DFT results

crystal & space group & functional & remark & bulk over shear modulus & longitudinal sound speed [km/s] & transverse sound speed [km/s] & mean sound speed [km/s] & Debye temperature [K] & minimum lattice thermal conductivity [W/(m K)] \\
\hline
Na$_5$LuW$_4$O$_{16}$ & I4$_1$/a & r2SCAN & - & 2.47 & 3.89 & 1.99 & 2.23 & 276 & 0.76 \\
BOYS & R-3 & r2SCAN & - & 1.47 & 5.18 & 3.09 & 3.42 & 433 & 1.1 \\
Mg$_5$Cu$_4$Ag & P4/mmm & r2SCAN & metallic, and in good metals electrons carry most of the heat & 1.94 & 5.00 & 2.77 & 3.08 & 366 & 0.93 \\
NdRuSi & P4/nmm & r2SCAN & metallic, and in good metals electrons carry most of the heat & 1.71 & 4.55 & 2.61 & 2.90 & 315 & 0.72 \\
Ba3ScSn2O9 & P-3m1 & r2SCAN & metallic, and in good metals electrons carry most of the heat & 1.77 & 6.29 & 3.57 & 3.97 & 486 & 1.3 \\
HfNb$_2$Te$_2$ & I4/mmm & r2SCAN+rVV10 & metallic, and in good metals electrons carry most of the heat & 1.68 & 3.59 & 2.07 & 2.30 & 241 & 0.53 \\
Mn$_2$FeGe & P4/mmm & r2SCAN & metallic, and in good metals electrons carry most of the heat & 1.79 & 5.00 & 2.83 & 3.14 & 397 & 1.1 \\
Y3Ni2RhIn3 & P-62m & r2SCAN & metallic, and in good metals electrons carry most of the heat & 3.67 & 4.18 & 1.87 & 2.11 & 229 & 0.59 \\
La$_2$AgSi & P2$_1$/m & r2SCAN & metallic, and in good metals electrons carry most of the heat & 2.41 & 3.76 & 1.94 & 2.18 & 214 & 0.46 \\
AgGa$_2$ & P4/mmm & r2SCAN & metallic, and in good metals electrons carry most of the heat & 2.79 & 3.77 & 1.86 & 2.08 & 237 & 0.61 \\
Ca$_2$InGa$_2$ & Cmmm & r2SCAN & metallic, and in good metals electrons carry most of the heat & 1.50 & 4.15 & 2.47 & 2.73 & 280 & 0.60 \\
Cu6SnWS8 & F-43m & r2SCAN & - & 2.52 & 4.43 & 2.26 & 2.53 & 279 & 0.68 \\
EuZnSn & Pnma & r2SCAN & metallic, and in good metals electrons carry most of the heat & 1.42 & 3.62 & 2.18 & 2.41 & 246 & 0.52 \\
Sc$_6$ZnSb$_2$ & P-62m & r2SCAN & metallic, and in good metals electrons carry most of the heat & 1.72 & 5.25 & 3.01 & 3.34 & 350 & 0.78 \\
Ca$_2$ZrF$_8$ & I-42m & r2SCAN & - & 2.98 & 6.11 & 2.94 & 3.31 & 411 & 1.2 \\
NiMnV$_4$O$_{12}$ & C2 & r2SCAN+U & - & 1.94 & 5.50 & 3.04 & 3.39 & 423 & 1.1 \\